Crystal; Space group; Method; Heat capacity per unit mass at room temperature [kJ/(kg K)]
In2S3; I41/amd; r²SCAN; 0.356
BeSiAsP; Cc; r²SCAN; 0.550
CaMoO3; P21/c; r2SCAN+U; 0.542